{"formula": "CdSr2RhO5", "sg": "Immm", "xc": "SevenNet-0 (machine-learned potential)", "unit cell volume [Å³]": 265.4, "number of formula units Z": 2, "volume per atom [Å³]": 14.74}
{"formula": "CuMg2AlS4", "sg": "I-4", "xc": "PET-OMAD-S (machine-learned potential)", "unit cell volume [Å³]": 323.0, "number of atoms in the cell": 16, "volume per atom [Å³]": 20.19}